First-principles data

r²SCAN run on WMo3 in #166 finished: interband part of Im ε(ω) at a photon energy of 0.5 eV = 16, interband part of Im ε(ω) at a photon energy of 0.75 eV = 21, interband part of Im ε(ω) at a photon energy of 1 eV = 20, interband part of Im ε(ω) at a photon energy of 1.25 eV = 18, interband part of Im ε(ω) at a photon energy of 1.5 eV = 20, interband part of Im ε(ω) at a photon energy of 2 eV = 31
r²SCAN run on Ni2ZnSi in Fm-3m finished: interband part of Im ε(ω) at a photon energy of 3 eV = 12, interband part of Im ε(ω) at a photon energy of 5 eV = 9.1
r²SCAN run on La6Mg5Zn in #65 finished: interband part of Im ε(ω) at a photon energy of 0.5 eV = 38, interband part of Im ε(ω) at a photon energy of 0.75 eV = 29, interband part of Im ε(ω) at a photon energy of 1 eV = 33, interband part of Im ε(ω) at a photon energy of 1.25 eV = 35, interband part of Im ε(ω) at a photon energy of 1.5 eV = 29, interband part of Im ε(ω) at a photon energy of 2 eV = 18
r²SCAN run on Pd2CuP in Pnma finished: interband part of Im ε(ω) at a photon energy of 3 eV = 12, interband part of Im ε(ω) at a photon energy of 5 eV = 6.7
r²SCAN run on CuNiAsS2 in Cmc21 finished: interband part of Im ε(ω) at a photon energy of 3 eV = 11, interband part of Im ε(ω) at a photon energy of 5 eV = 3.7
r²SCAN run on HoPt2Si2 in #129 finished: interband part of Im ε(ω) at a photon energy of 3 eV = 10, interband part of Im ε(ω) at a photon energy of 5 eV = 8.8
r²SCAN run on V2PdC in R-3m finished: interband part of Im ε(ω) at a photon energy of 0.5 eV = 47, interband part of Im ε(ω) at a photon energy of 0.75 eV = 41, interband part of Im ε(ω) at a photon energy of 1 eV = 57, interband part of Im ε(ω) at a photon energy of 1.25 eV = 39, interband part of Im ε(ω) at a photon energy of 1.5 eV = 27, interband part of Im ε(ω) at a photon energy of 2 eV = 23
r²SCAN run on SrLaMg2Rh in #123 finished: interband part of Im ε(ω) at a photon energy of 3 eV = 10, interband part of Im ε(ω) at a photon energy of 5 eV = 4.6
r²SCAN run on MoCoGa in #107 finished: interband part of Im ε(ω) at a photon energy of 3 eV = 26, interband part of Im ε(ω) at a photon energy of 5 eV = 11
r²SCAN run on Hf5ZrRu4 in P4/mmm finished: interband part of Im ε(ω) at a photon energy of 3 eV = 16, interband part of Im ε(ω) at a photon energy of 5 eV = 13
r²SCAN run on Hf6C5 in #12 finished: interband part of Im ε(ω) at a photon energy of 0.5 eV = 20, interband part of Im ε(ω) at a photon energy of 0.75 eV = 16, interband part of Im ε(ω) at a photon energy of 1 eV = 16, interband part of Im ε(ω) at a photon energy of 1.25 eV = 16, interband part of Im ε(ω) at a photon energy of 1.5 eV = 13, interband part of Im ε(ω) at a photon energy of 2 eV = 14
r²SCAN run on Co4ZnGa5 in #123 finished: interband part of Im ε(ω) at a photon energy of 0.5 eV = 67, interband part of Im ε(ω) at a photon energy of 0.75 eV = 42, interband part of Im ε(ω) at a photon energy of 1 eV = 30, interband part of Im ε(ω) at a photon energy of 1.25 eV = 32, interband part of Im ε(ω) at a photon energy of 1.5 eV = 27, interband part of Im ε(ω) at a photon energy of 2 eV = 22